Simulation summary

With r2SCAN+U, we obtain for orthorhombic CrVO4 (600 K) a lattice thermal conductivity within one 100 nm grain (a) of 8.7 W/(m K), a lattice thermal conductivity within one 100 nm grain (b) of 7.9 W/(m K) and a lattice thermal conductivity within one 100 nm grain (c) of 9.3 W/(m K). With r2SCAN+U, we obtain for NaCo2(SeO4)2(OH)·H2O in #8 an energy above hull of 0.0 meV/atom and a density of 3.94 g/cm³. Calculations on CsBaAs in #62 with r2SCAN+rVV10 yield a field gradient Vzz (Cs) of 4.89 ×10²¹ V/m², a field gradient's asymmetry (Cs) of 0.99, a quadrupole coupling size (Cs) of 0.406 MHz, a highest NQR line (Cs) of 0.078 MHz, a field gradient Vzz (Ba) of 7.19 ×10²¹ V/m² and a field gradient's asymmetry (Ba) of 0.36. Calculations on Sc2Cu2In in #127 with DFT (r2SCAN) yield a highest mode slope of 4.5 cm-1/GPa, a highest mode Gruneisen parameter of 1.73, a least Gruneisen parameter of modes from 50 cm-1 of 0.9 and a bulk modulus of 93 GPa. With DFT (r2SCAN), we obtain for Hf2MoPt in #123 a bulk modulus of 184 GPa. Calculations on CmSeBr in #14 with r2SCAN+rVV10 yield a nearest neighbours (Cm–Se) of 2.89 Å and a nearest neighbours (Cm–Br) of 2.99 Å. With r2SCAN+rVV10 with HSE06 band edges, we obtain for rhombohedral InSe(0001) deposited on In4Sn3O12(001) a valence offset (film less substrate) of 2.09 eV and a conduction offset (film less substrate) of 0.433 eV. Calculations on ZnC2O4 in #14 with DFT (r2SCAN) yield an electron effective mass of 3.10 electron masses.